Computed values

Formula  Symmetry  Theory  Polycrystalline transverse sound velocity [km/s]  Debye temperature ΘD from the average sound velocity [K]
GaAlInB2N5  Cm  GGA-PBEsol  4.864  763.4
GaAl3As4  Cm  GGA-PBEsol  3.087  360.2